Calculated properties

Q: What does SevenNet-l3i5 (machine-learned potential) give for Ni₂RhAl₅ in P2?
A: The volume of the conventional unit cell is 108.7 Å³ and the number of formula units Z is 1.

Task: estimate the PBEsol result for Ir₂AgZn₃ in Cmmm.
Answer: volume of the conventional unit cell (Z = 2) 166.0 Å³

Task: estimate the r²SCAN result for MoPdAu in I4mm.
Answer: volume of the conventional unit cell 94.56 Å³ and number of formula units Z 2

Task: estimate the HSE06 result for SrCdTaN₃ in Cc.
Answer: volume of the conventional unit cell 407.5 Å³ and number of formula units Z 4

Task: estimate the PBEsol result for Ag₉In₂Sb in P2/m.
Answer: volume of the conventional unit cell 216.5 Å³, number of atoms in the cell 12 and volume per atom 18.04 Å³

Q: What does r²SCAN give for dolomite CaMg(CO3)2 in R-3?
A: The volume of the conventional unit cell (hexagonal axes) is 319.2 Å³ and the number of formula units Z is 3.

Task: estimate the PET-OMat-S (machine-learned potential) result for Ta₃Pd in Cmmm.
Answer: volume of the conventional unit cell 139.1 Å³ and number of atoms in the cell 8

Task: estimate the r²SCAN result for Mn in Cmcm.
Answer: volume of the conventional unit cell (16 atoms) 239.4 Å³

Task: estimate the PET-MAD-S 1.6 (machine-learned potential) result for ordered Sc₀.₅Al₀.₅N in P4̄m2.
Answer: volume of the conventional unit cell (4 atoms) 49.46 Å³

Q: What does r2SCAN+rVV10 give for BeNiF₆ in Pbca?
A: The volume of the conventional unit cell (Z = 8) is 766.1 Å³.

Task: estimate the r²SCAN result for La₃RuSi₂ in Pnma.
Answer: volume of the conventional unit cell (Z = 4) 624.2 Å³ and volume per atom 26.01 Å³

Task: estimate the revPBE result for NiBe in Pm3̄m.
Answer: volume of the conventional unit cell (2 atoms) 18.20 Å³

Q: What does r²SCAN give for β-ZnMoO₄?
A: The volume of the conventional unit cell (Z = 2) is 131.3 Å³.

Task: estimate the r²SCAN result for ScAgMo₂O₈ in P3̄m1.
Answer: volume of the conventional unit cell 186.9 Å³ and number of formula units Z 1

Task: estimate the r²SCAN result for Sc₇Ti₂TaN₁₀ in P1̄.
Answer: volume of the conventional unit cell 215.6 Å³ and number of formula units Z 1

Q: What does r²SCAN give for SnGe in Imm2?
A: The volume of the conventional unit cell is 577.4 Å³ and the number of formula units Z is 10.

Q: What does r²SCAN give for CaS in F-43m?
A: The volume of the conventional unit cell is 247.8 Å³, the number of atoms in the cell is 8 and the volume per atom is 30.97 Å³.

Q: What does r²SCAN give for HoSeF in Pnma?
A: The volume of the conventional unit cell is 252.0 Å³ and the number of formula units Z is 4.

Q: What does HSE06 give for Cs₂CdZnF₆ in Fm3̄m?
A: The volume of the conventional unit cell is 670.0 Å³ and the number of formula units Z is 4.

Task: estimate the r²SCAN result for GeCl₃ in R3̄c.
Answer: volume of the conventional unit cell (hexagonal axes, 24 atoms) 583.7 Å³

Task: estimate the PET-MAD-S 1.6 (machine-learned potential) result for chalcopyrite ZnSnAs₂.
Answer: volume of the conventional unit cell 405.0 Å³ and number of formula units Z 4

Q: What does r2SCANh give for Y₈In₇SbO₂₄ in P1̄?
A: The volume of the conventional unit cell (Z = 1) is 521.2 Å³.

Q: What does r2SCAN+rVV10 give for InSn3 in Pm-3m?
A: The volume of the conventional unit cell (4 atoms) is 106.4 Å³.

Task: estimate the r²SCAN result for LiSiBO₄ in I4̄.
Answer: volume of the conventional unit cell (14 atoms) 131.6 Å³